tetragonal KNbO3, (110) plane strained biaxially by -2% by GLLB-SC (remark: doubtful) => hole effective mass (harmonic mean over directions) 1.802 m0
Ge3Si11 [R3m] by r2SCAN => hole effective mass (harmonic mean over directions) 0.193 m0